DFT results

double perovskite barium magnesium tungstate; BLYP; volume of the conventional unit cell: 571.1 Å³; number of formula units Z: 4
orthorhombic LiTaOF₄ (space group #62); r2SCAN meta-GGA; unit cell volume: 484.4 Å³; number of formula units Z: 4
cubic elemental iron (space group #225); DFT-LDA (remark: doubtful); cell volume V: 38.39 Å³; number of atoms in the cell: 4; volume per atom: 9.599 Å³
monoclinic CaAgAuGeS₄ (space group #5); DFT (PBEsol); volume of the unit cell (16 atoms): 350.5 Å³; volume per atom: 21.91 Å³
cubic PtPb₂ (space group #225); MACE-MPA-0 (machine-learned potential); volume of the unit cell (Z = 4): 319.9 Å³
orthorhombic ordered Sc₀.₈Al₀.₂N (space group #71); PET-MAD-S 1.6 (machine-learned potential); cell volume V (20 atoms): 214.3 Å³
BaRhZn2 (space group R-3m); HSE06 hybrid DFT; volume of the unit cell (hexagonal axes): 287.2 Å³; number of formula units Z: 3
orthorhombic CaMgC₃ (space group #31); Hartree-Fock; volume of the unit cell (Z = 2): 155.1 Å³
cubic Zr₆CuSn (space group #200); r2SCAN meta-GGA; volume of the conventional unit cell (Z = 1): 169.6 Å³
KCuBeCl4 (space group I-4); r2SCAN meta-GGA; unit-cell volume: 338.5 Å³; number of atoms in the cell: 14
rhombohedral Pb₂Zn₃S₄Se (space group #160); PET-MAD-S 1.6 (machine-learned potential); unit-cell volume (hexagonal axes): 758.8 Å³; number of atoms in the cell: 30; volume per atom: 25.29 Å³
rhombohedral Ga₂AlIn₂As₅ (space group #160); HSE06 hybrid DFT; cell volume V (hexagonal axes): 753.4 Å³; number of atoms in the cell: 30
tetragonal PtHgCd₂ (space group #123); r2SCAN meta-GGA; conventional cell volume (4 atoms): 78.40 Å³
orthorhombic Ag₆Au (space group #69); r2SCAN meta-GGA; unit cell volume (Z = 4): 485.2 Å³
LaNiSi (space group P4/nmm); r²SCAN+rVV10; cell volume (6 atoms): 118.9 Å³
trigonal Sr₃Rh₂Pd₂As₄ (space group #164); r2SCAN meta-GGA; unit-cell volume (Z = 1): 247.1 Å³